Calculated properties

Compound  Symmetry  Case  Method  Remark  Result  experiment
CaSc2Se4  P2/m, #10  -  r²SCAN  -  Frohlich mass (hole) 0.50 m_e; Frohlich mass (electron) 0.60 m_e  -
O  P4_2/mnm, #136  at p = 4 GPa  SOGGA  -  onset of strong absorption (10 per μm) 6.034 eV; reflectance at 589 nm 4.243 %; refractive index at 589 nm 1.519; extinction coefficient at 589 nm 0.000; refractive index at 193 nm 2.005; extinction coefficient at 193 nm 0.611  O2 (solid) at ambient pressure: refractive index = 1.25 (4 K)
La6TcO12  R-3  -  r2SCAN shifted to the HSE06 gap  -  refractive index at 589 nm (across c) 2.25; refractive index at 589 nm (along c) 2.19  -
Na4Zn2GeSi  Amm2, #38  -  r²SCAN  -  computed band gap 0.00 eV  -
CdAsP  I2_12_12_1, #24  -  r2SCAN+rVV10  -  bulk modulus 51 GPa  -
Fe3InSnS2  R-3m, #166  -  r²SCAN  -  field gradient Vzz (Sn) 42.4 ×10²¹ V/m²; field gradient's asymmetry (Sn) 0.00; field gradient Vzz (S) 0.06 ×10²¹ V/m²; field gradient's asymmetry (S) 0.00; quadrupole coupling size (S) 0.105 MHz; highest NQR line (S) 0.052 MHz  -
Bi14MoO24  P1, #1  -  HSE  -  volume 17.5 Å³/atom  -
Sc2ZrIn  P4/mmm, #123  -  r²SCAN  -  site moments (Sc) 0.46 μB; site moments (Zr) 0.83 μB; site moments (In) -0.07 μB  -
Ru3Sn7  Im-3m, #229  neutral vacancy on the tin sublattice, at (0.16, 0.16, 0.16), Wyckoff 16f, μ_Sn at the Sn-rich limit  r²SCAN  -  unrelaxed formation energy 2.68 eV; change of net moment 0.0 μB  -
Ti10PdSb5  I422, #97  -  r²SCAN  -  elastic constant (C11) 243 GPa; elastic constant (C12) 101 GPa; elastic constant (C13) 66.9 GPa; elastic constant (C33) 229 GPa; elastic constant (C44) 50.7 GPa; elastic constant (C66) 84.4 GPa  -
CaY2Al  P4/mmm, #123  -  r²SCAN  -  site moments (Ca) 0.11 μB; site moments (Y) 0.09 μB; site moments (Al) 0.06 μB  -
SrCaF2  R-3m, #166  -  GGA-PBEsol  -  bulk modulus 45 GPa  -
C13H15NO4  P-1, #2  -  r2SCAN+rVV10  -  energy above hull 271 meV/atom; cohesive energy 4.79 eV/atom; density 1.43 g/cm³  -
Ag4SiGeSe6  Cm, #8  -  LDA  doubtful: it includes the strain energy of another functional's geometry  formation energy -0.10 eV/atom  -
BaDyCo4O7  Cmc2_1, #36  -  r2SCAN+U  4f levels left out  energy above hull 11 meV/atom; density 6.03 g/cm³; net moment without 4f moments 0.00 μB per formula unit  -
(010) K3NbS4 surface  Pnma, #62  K-terminated, with S beneath, from the bulk band edges  r2SCAN+rVV10  -  surface ionization energy 4.49 eV  -
LiI  P63mc  -  r2SCAN+rVV10  -  electrons per atom (filled shells, I 5p) 5.7; band centre from the valence band top (filled shells, I 5p) -1.01 eV  -
Ta5V  Cmmm, #65  -  r²SCAN  -  volume 17.3 Å³/atom  -
Co2Pd7Te6  C2, #5  -  r²SCAN  -  volume 21.1 Å³/atom  -
Nb4NiSi  P4/mcc  -  r²SCAN  -  quadrupole coupling size (Ni) 12.0 MHz; highest NQR line (Ni) 5.98 MHz; field gradient Vzz (Si) 3.69 ×10²¹ V/m²; field gradient's asymmetry (Si) 0.00  -
Mg2Au3Bi  P4/mmm, #123  -  r²SCAN  -  interband ε2 (0.5 eV) 44; interband ε2 (0.75 eV) 38; interband ε2 (1 eV) 32; interband ε2 (1.25 eV) 35; interband ε2 (1.5 eV) 45; interband ε2 (2 eV) 19  -
La6N2Se3S  C2/m  -  r²SCAN  -  interband ε2 (0.5 eV) 13; interband ε2 (0.75 eV) 38; interband ε2 (1 eV) 22; interband ε2 (1.25 eV) 8.5; interband ε2 (1.5 eV) 4.5; interband ε2 (2 eV) 1.6  -
La3BiN  P6_3/mmc, #194  -  r2SCAN+rVV10  -  electrons per atom (filled shells, La 5d) 2.0; band centre from the Fermi level (filled shells, La 5d) -2.07 eV; electrons per atom (filled shells, La 4f) 0.2; band centre from the Fermi level (filled shells, La 4f) -2.07 eV; electrons per atom (filled shells, Bi 6s) 1.6; band centre from the Fermi level (filled shells, Bi 6s) -11.05 eV  -
HgIn4Sb4Se  R3m  on the lattice of HgIn4As4Se  GGA-PBEsol  without LO-TO splitting  highest zone-center phonon frequency 247 cm-1  -